Computed values

r²SCAN gives YNbRh<sub>2</sub>Bi<sub>2</sub> (Pmn2<sub>1</sub>, No. 31) an elastic tensor component C<sub>44</sub> of 49.8 GPa, an elastic tensor component C<sub>55</sub> of 48.5 GPa and an elastic tensor component C<sub>66</sub> of 51.1 GPa.
r²SCAN gives wurtzite GaAs an elastic tensor component C<sub>11</sub> of 141 GPa, an elastic tensor component C<sub>12</sub> of 45.2 GPa, an elastic tensor component C<sub>13</sub> of 28.0 GPa, an elastic tensor component C<sub>33</sub> of 165 GPa and an elastic tensor component C<sub>44</sub> of 38.5 GPa.
r²SCAN gives Sr2IrIn6 (P-3m1) an elastic tensor component C<sub>11</sub> of 70.5 GPa, an elastic tensor component C<sub>12</sub> of 28.4 GPa, an elastic tensor component C<sub>13</sub> of 47.4 GPa, an elastic tensor component C<sub>33</sub> of 86.9 GPa, an elastic tensor component C<sub>44</sub> of 20.5 GPa and an elastic tensor component C<sub>14</sub> of 1.0 GPa.
r²SCAN+rVV10 gives Pd<sub>3</sub>TiSe<sub>4</sub> (P-43m, No. 215) an elastic tensor component C<sub>11</sub> of 55.3 GPa, an elastic tensor component C<sub>12</sub> of 22.2 GPa and an elastic tensor component C<sub>44</sub> of 4.5 GPa.